Simulation summary

[rVV10] CuO₂Zn (#99): volume of the conventional unit cell = 49.85 Å³, number of formula units Z = 1
[DFT (r2SCAN)] Fe₃Rh (#123): volume of the conventional unit cell = 50.48 Å³, number of atoms in the cell = 4
[PET-MAD-S 1.6 (machine-learned potential)] ordered Sc₀.₆In₀.₂Al₀.₂N (#160): volume of the conventional unit cell (hexagonal axes, 30 atoms) = 328.0 Å³, volume per atom = 10.93 Å³
[r²SCANh] GeNNbO₅W (#9): volume of the conventional unit cell (36 atoms) = 452.5 Å³, volume per atom = 12.57 Å³
[AM05] Cl₅CuFr₂ (#123): volume of the conventional unit cell (8 atoms) = 277.3 Å³
[DFT (r2SCAN)] AlH₄K (#141): volume of the conventional unit cell = 409.2 Å³, number of formula units Z = 4
[DFT (r2SCAN)] Th11Os14Ta4B2O20 (P4/mmm): volume of the conventional unit cell (51 atoms) = 755.3 Å³
[r²SCAN+rVV10] FeHfPd₃Sb₄Sc₃ (#160): volume of the conventional unit cell (hexagonal axes) = 739.8 Å³, number of formula units Z = 3